Y8C3OSe4 (R-3m) | DFT (r2SCAN) | volume per atom: 20 Å3/atom
Sc3Se4 (Cmmm) | DFT (r2SCAN) | volume per atom: 23 Å3/atom
triclinic Ba4 Ga1 N4 Zn1 (P-1, triclinic) | optB86b-vdW | volume per atom: 22 Å3/atom
Ga2AlAs3 (I-4m2), at 0.5 GPa | GFN1-xTB (tight binding) | volume per atom: 23 Å3/atom
Ba2CuOsO6 (I4/mmm) | DFT (r2SCAN) | volume per atom: 13 Å3/atom
InGa2Te3 (C2/m) | DFT-LDA | volume per atom: 30 Å3/atom
triclinic Pd13 V2 (P-1, triclinic) | DFT (r2SCAN) | volume per atom: 15 Å3/atom
cubic ordered Hg₀.₂₅Cd₀.₇₅Se (P-43m, cubic) | r²SCAN+rVV10 | volume per atom: 29 Å3/atom